First-principles data

Fe₈OsBe₆Si₉(010) surface in Cmmm, without spin polarization
functional: r2SCAN
specific surface energy: 2.01 J/m²

ordered Cd₀.₅Zn₀.₅S₀.₇₅Se₀.₂₅ in Cmm2
functional: LDA
remark: without LO-TO splitting
highest Γ-point phonon frequency: 306 cm-1

Ta8PdPt in P-1
functional: HSE06
enthalpy of formation: -0.25 eV atom⁻¹

Rh3Cu7 in C2/m
functional: PBEsol
density of states N(E) averaged over approximately E_F ± 0.2 eV: 0.951 states/eV per atom

YNb₂O₃ in P1̄
functional: r2SCAN
enthalpy of formation: -2.71 eV atom⁻¹

La₅CO₄ in Immm
functional: r2SCAN
remark: metallic, and in good metals electrons carry most of the heat
Pugh's ratio B/G: 1.90
longitudinal wave speed c_L: 5.39 km/s
transverse speed of sound: 3.00 km/s
average elastic wave velocity v_m: 3.34 km/s
Debye temp.: 380 K
minimum lattice thermal conductivity κ_min: 0.93 W m-1 K-1

YbCdSn in P6̄2m
functional: r2SCAN + spin-orbit coupling
remark: The undoped crystal's own electrons and holes change the coefficient by 10 μV/K or more up to 10²¹ per cm³ at 300 K, up to 10²¹ at 600 K and up to 10²¹ at 900 K, and the second set's often at heavier doping and lower temperature too. Those values, of which some even have their sign reversed, hang on the overlap, and on giving electrons and holes the same relaxation time. r2SCAN can close a real gap
intrinsic carrier concentration at 300 K: 2.3e+20 cm^-3
intrinsic carrier concentration at 600 K: 1.1e+21 cm^-3
intrinsic carrier concentration at 900 K: 2.1e+21 cm^-3

V₂Rh₃Pd in Cmmm
functional: r2SCAN
average Bader volume per V atom: 9.6 Å3
average Bader volume per Rh atom: 16.0 Å3
average Bader volume per Pd atom: 14.9 Å3

SnNb2O6 in C2/c, W on Nb's site
functional: HSE06
remark: further charges may be stable
(0/+) defect level above the top of the valence band: 1.91 eV
(0/+) defect level below the bottom of the conduction band: 0.60 eV

C₁₄H₂₈Co₃N₆O₂₀P₄ in P1̄, point defect v_{H}×, under H-rich conditions, 2i site with fractional coordinates 0.25, 0.17, 0.82
functional: r2SCAN+rVV10
E_form: 1.35 eV

ScMgAl₂ in Cmcm
functional: r2SCAN
ε_2^inter(0.5 eV): 46
ε_2^inter(0.75 eV): 32
ε_2^inter(1 eV): 38
ε_2^inter(1.25 eV): 27
ε_2^inter(1.5 eV): 25
ε_2^inter(2 eV): 26

BaPdAgSn₂ in P4/nmm
functional: r2SCAN
enthalpy of formation: -0.59 eV atom⁻¹

PtCo₄Ni₃ in Pmm2, under biaxial strain of -2% in the (010) plane
functional: EAM (force field)
E(ε) − E(0): 4.955 meV per atom
half-trace of the in-plane stress tensor (compression negative): -3.670 GPa

Sr₂RhRuO₆ in R3̄
functional: r2SCAN
magnetic moment at the Rh site: 0.22 μ_B
magnetic moment at the Ru site: 1.45 μ_B
magnetic moment at the O site: 0.13 μ_B

CrAsTe4 in P2/m
functional: r2SCAN+rVV10
maximum sphere-projected spin moment: 2.98 μ_B

a-Al₂O₃–NbTc interface
functional: r2SCAN with HSE06 band edges
remark: a learned potential made the glass; doubtful
Schottky barrier height for holes: 4.35 eV